Simulation summary

crystal & space group & system & theory & remark & surface energy [J/m2] & expt. \\
\hline
beta-Ge3N4 & P63/m & (0001) surface, 4.6 Å film & SevenNet-l3i5+D3(BJ) (machine-learned potential) & - & 2.33 & - \\
Zr2ReCu(111) & Fm-3m, No. 225 & alternative termination & r2SCAN+rVV10 & - & 2.22 & - \\
Si5C3Ge2(100) & C2, No. 5 & 15.3 Å thick film & DFT-LDA & doubtful: it includes the strain energy of another functional's geometry & 1.99 & - \\
Cu3Au-type AuAg3(111) & - & 7.2 Å thick film & PET-OMAD-S (machine-learned potential) & - & 1.01 & - \\
VCo2NiSi2 & Pmn21 & (100) surface, 7.3 Å film & rVV10 & doubtful: it includes the strain energy of another functional's geometry & 2.38 & - \\
CsMoFeP2(100) & I-4m2, No. 119 & 3.9 Å thick film & GGA-PBE & doubtful & 0.91 & - \\
lanthanum oxide(0001) & P-3m1, No. 164 & 5.9 Å thick film & PBE+D3(BJ) & - & 1.05 & - \\
SnPb2Ge3 & I-4m2 & (100) surface, 4.5 Å film & DFT-LDA & doubtful: it includes the strain energy of another functional's geometry & 0.62 & - \\
CaRhGe & Pnma & (101) surface & r²SCAN & - & 0.77 & - \\
IrB3S3 & Cm & (110) surface & r²SCAN & may be polar & 1.00 & - \\
Cs2SnO2(-111) & P-1, No. 2 & - & r2SCAN+rVV10 & - & 0.31 & - \\
rock-salt MgS & Fm-3m & (001) surface, 10.4 Å film & PET-OMat-S (machine-learned potential) & - & 0.38 & - \\
ThP2(11-1) & P21/m, No. 11 & - & r2SCAN+rVV10 & - & 1.06 & - \\
Sr & Im-3m & (110) surface, 16.5 Å film & PW91 & doubtful: it includes the strain energy of another functional's geometry & 0.36 & - \\
NbSn3(100) & Cmce, No. 64 & - & r2SCAN+rVV10 & - & 0.62 & - \\
damiaoite (PtIn2) & - & (110) surface & r2SCAN+rVV10 & - & 1.19 & - \\
iridium diboride(10-11) & P63/mmc, No. 194 & - & r2SCAN+rVV10 & - & 1.80 & - \\
LaGaSi(112) & I41md, No. 109 & - & r²SCAN & - & 0.92 & - \\
Li3Al2GaO6(010) & C2/m, No. 12 & 8.5 Å thick film & r2SCAN+D4 & - & 2.36 & - \\
TiW(010) & Cmmm, No. 65 & 6.8 Å thick film & PET-OMAD-S (machine-learned potential) & - & 2.48 & - \\
ThCu2Si2(100) & I4/mmm, No. 139 & 6.1 Å thick film & DFT-LDA & doubtful: it includes the strain energy of another functional's geometry & 1.92 & - \\
LiZnTa4O12(010) & Cmmm, No. 65 & - & r²SCAN & - & 0.83 & - \\
Hf2TiSe2S4(0001) & R-3m, No. 166 & - & r²SCAN & - & 0.04 & - \\
Pb6S5Se & P-3m1 & (10-10) surface, 7.4 Å film & GGA-PBEsol & doubtful: it includes the strain energy of another functional's geometry & 0.45 & - \\
TaCu(11-20) & R-3m, No. 166 & 8.3 Å thick film & MACE-MPA-0 (machine-learned potential) & - & 1.83 & - \\
alpha-quartz silica(0001) & P3221, No. 154 & 7.4 Å thick film & rigid-ion Morse (force field) & - & 2.56 & SiO2 (quartz, P3121): mean surface energy 0.78 J/m² (powder) \\
PtPdTe4(001) & P21/c, No. 14 & 10.0 Å thick film & PET-OMAD-S (machine-learned potential) & - & 0.34 & - \\
face-centered cubic nickel(111) & - & 7.9 Å thick film & GGA-PBE & doubtful: it includes the strain energy of another functional's geometry & 2.18 & Ni (fcc, Fm-3m): mean surface energy 1.8 J/m² \\
RuZnB4(110) & Pmm2, No. 25 & 7.3 Å thick film & GGA-PBE & - & 0.86 & - \\
Fe2Co2Ni(001) & C2/m, No. 12 & 5.5 Å thick film & vdW-DF-C09 & doubtful: it includes the strain energy of another functional's geometry & 3.44 & - \\
W2CO2(10-10) & P-6m2, No. 187 & - & r²SCAN & perhaps lowered by a distortion & 2.94 & - \\
FeSi-type RhSn(110) & - & - & r²SCAN & - & 1.13 & - \\